Calculated properties

InGaAl3Sb5 [R3m, no. 160] by DFT (LDA) -> atomic volume 29.3 Å3/atom
Sc3RhIn2AlGe2 [Amm2, no. 38] by DFT-r2SCAN -> zz component of the Rh electric-field-gradient tensor in its principal axis system -4.38 ×10²¹ V/m², ηQ(Rh) 0.08, zz component of the In electric-field-gradient tensor in its principal axis system -12.3 ×10²¹ V/m², ηQ(In) 0.59, magnitude of e²qQ/h at the In site 230 MHz, In NQR frequency ν_NQR (highest line) 37.3 MHz
ScHfNiRu [F-43m] by DFT-r2SCAN -> cohesive energy with SOC 5.77 eV/atom
CuMoO4 [P-1, no. 2] by DFT-HSE06 -> calculated band gap 3.43 eV
Ba2Ag3Zn4In [P-4m2, no. 115] by DFT-r2SCAN -> Ba 5d PDOS at EF (states/eV/Ba atom) 0.97, Ag 4d PDOS at EF (states/eV/Ag atom) 0.041, Zn 3d PDOS at EF (states/eV/Zn atom) 0.006, In 5s PDOS at EF (states/eV/In atom) 0.038, In 5p PDOS at EF (states/eV/In atom) 0.82
BiSc2MoO8 [Cmmm] by DFT-r2SCAN (remark: has imaginary modes; without LO-TO splitting) -> ω_max(Γ) 786 cm⁻¹
Sr2NbWN5 [Cmc21, no. 36] by DFT-r2SCAN -> mean Bader atomic volume of strontium 16.6 Å³, mean Bader atomic volume of niobium 11.2 Å³, mean Bader atomic volume of tungsten 11.6 Å³, mean Bader atomic volume of nitrogen 15.9 Å³
Sr5PbSe6 [C2/m, no. 12] by r2SCAN+rVV10 -> zz component of the Pb electric-field-gradient tensor in its principal axis system 0.25 ×10²¹ V/m², ηQ(Pb) 0.20
AuCoF6 [P-1, no. 2] by PBEsol+SOC (remark: doubtful) -> direction-averaged hole mass mh (harmonic mean) 3.559 mₑ
InAuAs2 [P-1, no. 2] by DFT-PBEsol -> calculated band gap 0.00 eV
HgIn4SnS8 [R3m, no. 160] by DFT-r2SCAN -> unscreened Drude plasma energy 1.84 eV, smallest principal Drude plasma energy ħω_p 1.76 eV, lowest bulk plasmon energy 15.83 eV, interband transition threshold 0.48 eV, solar absorptance αs (opaque) 77 %, VLT (10 nm film) 70 %
Zr6RuSi2 [P-62m] by DFT-r2SCAN -> width of the energy range where the principal components of Re ε differ in sign 0.00 eV, avg. Im ε_inter for λ from 800 to 2500 nm 46
TiFe6Si6 [P6/mmm, no. 191] by DFT-r2SCAN -> incompressibility 170 GPa
La3MgAl2 [P-3m1] by DFT-r2SCAN -> CIE L* 82, CIELAB a* -2, b* coordinate in CIELAB colour space -3, chroma (C*ab) 4
BaPd2Si2 [Cmcm] by DFT-r2SCAN -> elastic shear modulus 29.8 GPa, elastic modulus 77.3 GPa, Poisson's ratio σ 0.30, crystallographic density Dx 5.97 g/cc, bulk modulus B 58.6 GPa, universal anisotropy 5.4
CaBiFe2O6 [R3, no. 146] by DFT-HSE06 -> calculated direct gap Eg^dir 1.20 eV
TiSnF6 [C2/c, no. 15], holes by r2SCAN + SOC -> S at carrier concentration 1e+18 cm⁻³ and T = 600 K 726 uV/K, S at carrier concentration 1e+19 cm⁻³ and T = 600 K 527 uV/K, S at carrier concentration 1e+20 cm⁻³ and T = 600 K 331 uV/K, S at carrier concentration 1e+21 cm⁻³ and T = 600 K 144 uV/K
RbSbO2 [C2/c, no. 15] by DFT-r2SCAN -> first moment of the normalized rubidium partial phonon density of states 82 cm⁻¹, first moment of the normalized antimony partial phonon density of states 161 cm⁻¹, first moment of the normalized oxygen partial phonon density of states 381 cm⁻¹
Ti2FeCo3 [R-3m, no. 166] by DFT-r2SCAN -> Js 0.71 T, degree of spin polarisation at the Fermi energy -45 %
AgP15 [P-1, no. 2], vacant P site, Wyckoff position 2i (0.37, 0.55, 0.63), at the chemical potential limit that most favours the defect by r2SCAN+rVV10 with HSE06 band edges (remark: further charges may be stable) -> midgap formation energy 1.61 eV
Au3Hg [Pm-3m, no. 221] by G0W0@r2SCAN -> G0W0 electron lifetime at 2 eV 19.4 fs, electron inelastic mean free path λ at 2 eV in the G0W0 approximation 22.2 nm, electron inelastic mean free path λ at 5 eV in the G0W0 approximation 5.2 nm, G0W0 hole lifetime at 2 eV 22.2 fs, hole IMFP at 2 eV (G0W0) 12.9 nm
CdSe [P63mc, no. 186], Ni-on-Cd substitution, 2a position with (x, y, z) = (0, 0, 0) by r2SCAN+rVV10 with HSE06 band edges -> (+/0) donor level above the valence band 0.19 eV, (+/0) donor level below the conduction band 1.37 eV
BOS [P1, no. 1] by r2SCAN+rVV10 -> elastic modulus c45 -0.3 GPa, elastic modulus c46 0.3 GPa, elastic modulus c56 3.6 GPa
ZnInSbTe [R3m] by r2SCAN+rVV10 -> formation enthalpy -0.32 eV/atom